First-principles data

According to r2SCAN+rVV10, La5ZnTe4 (space group I4/m) has a unit-cell volume of 662.8 Å³, a number of atoms in the cell of 20 and a volume per atom of 33.14 Å³.
At the DFT (r2SCAN) level, CrLiSiO$_{4}$ (space group Imma) shows a unit-cell volume (28 atoms) of 255.9 Å³ and a volume per atom of 9.140 Å³.
At the AM05 level, CsTl3Pb4Br12 (space group Pm) shows a unit-cell volume of 737.4 Å³ and a number of formula units Z of 1.
According to DFT-PBE, AuSbO2 (space group R-3m) has a unit-cell volume (hexagonal axes) of 212.9 Å³ and a number of atoms in the cell of 12.
At the vdW-DF-C09 level, MgGeN2 (space group P3m1) shows a unit-cell volume of 49.27 Å³ and a number of atoms in the cell of 4.
At the DFT (r2SCAN) level, In$_{2}$Y$_{6}$C (space group Fm$\bar{3}$m) shows a unit-cell volume (36 atoms) of 945.0 Å³ and a volume per atom of 26.25 Å³.
According to DFT (r2SCAN), Pt$_{4}$PdSr$_{2}$As$_{3}$ (space group P$\bar{4}$m2) has a unit-cell volume of 198.8 Å³ and a number of formula units Z of 1.
According to rVV10, Li$_{2}$Mg (space group Fd$\bar{3}$m) has a unit-cell volume (Z = 8) of 467.0 Å³ and a volume per atom of 19.46 Å³.
At the DFT-PBEsol level, Al$_{2}$VTi$_{3}$N$_{2}$ (space group P3m1) shows a unit-cell volume (8 atoms) of 100.4 Å³.
According to DFT (r2SCAN), LiAsTeO$_{6}$ (space group P312) has a unit-cell volume of 100.6 Å³, a number of atoms in the cell of 9 and a volume per atom of 11.18 Å³.
According to DFT-PBEsol, GaAlP2 (space group P3m1) has a unit-cell volume (12 atoms) of 243.4 Å³ and a volume per atom of 20.29 Å³.
At the DFT (r2SCAN) level, PtTa$_{18}$Ge$_{11}$ (space group C2) shows a unit-cell volume (Z = 2) of 992.4 Å³ and a volume per atom of 16.54 Å³.
According to r2SCAN+rVV10, LiSbSeS (space group Pnma) has a unit-cell volume of 373.9 Å³ and a number of atoms in the cell of 16.
According to r2SCAN+D3(BJ), HgCdSSe (space group P3m1) has a unit-cell volume of 108.5 Å³ and a number of formula units Z of 1.
According to DFT-PBEsol, Ga$_{3}$PAsSb (space group Cm) has a unit-cell volume (24 atoms) of 568.3 Å³.
According to DFT (r2SCAN), Ga$_{11}$CuLa (space group C2/m) has a unit-cell volume of 474.5 Å³ and a number of formula units Z of 2.
At the DFT-PBE level, AuSmGe (space group P6$_{3}$mc) shows a unit-cell volume (6 atoms) of 133.1 Å³.
At the DFT (r2SCAN) level, Hg$_{2}$AgAsBr$_{2}$ (space group I$\bar{4}$2d) shows a unit-cell volume (Z = 4) of 741.6 Å³ and a volume per atom of 30.90 Å³.
According to r2SCAN+rVV10, C$_{12}$H$_{16}$N$_{6}$O$_{10}$ (space group P$\bar{1}$) has a unit-cell volume (Z = 1) of 367.4 Å³ and a volume per atom of 8.350 Å³.
According to r2SCAN+rVV10, BaSiN$_{2}$ (space group Cmce) has a unit-cell volume of 481.9 Å³ and a number of formula units Z of 8.
At the DFT (r2SCAN) level, AlCrVNb (space group Ama2) shows a unit-cell volume of 230.4 Å³ and a number of atoms in the cell of 16.
According to r2SCAN+rVV10, InAg$_{2}$As (space group P6$_{3}$/mmc) has a unit-cell volume of 173.8 Å³ and a number of atoms in the cell of 8.
At the SG4 level, GaCuNiLa (space group R3m) shows a unit-cell volume (hexagonal axes) of 220.5 Å³, a number of atoms in the cell of 12 and a volume per atom of 18.37 Å³.
At the DFT-PBE level, GeSi$_{7}$ (space group Cmm2) shows a unit-cell volume of 353.2 Å³, a number of formula units Z of 2 and a volume per atom of 22.08 Å³.